DFT results

orthorhombic Cu4Ti3Ge4 [Immm, #71] was studied in DFT-r2SCAN, where its net spin moment equals 0.13 μB/atom.

Within HSE12s, VZr2S6 [P-31m] (remark: doubtful: the run may have ended in a false, metastable or unconverged electronic or spin state) is found to have a net spin moment of 0.13 μB/atom.

tetragonal Zn3Pd2Zr [P4mm, #99] was studied in DFT-r2SCAN, where its net spin moment equals 0.11 μB/atom.

Within r2SCAN+rVV10, tetragonal NpBaKS4 [I4mm, #107] is found to have a net spin moment of 0.00 μB/atom.

orthorhombic RhNiAs6 [Pmmn, #59] was studied in DFT-r2SCAN, where its net spin moment equals 0.00 μB/atom.

TaVPt6 [P4/mmm] was studied in DFT-r2SCAN, where its net spin moment equals 0.27 μB/atom.

rhombohedral TiZrTe3 [R-3, #148] was studied in DFT-r2SCAN (remark: the magnetic order is undecided), where its net spin moment equals 0.00 μB/atom.

Within DFT-r2SCAN, trigonal V3Sr2Ba3O13 [P-3, #147] is found to have a net spin moment of 0.00 μB/atom.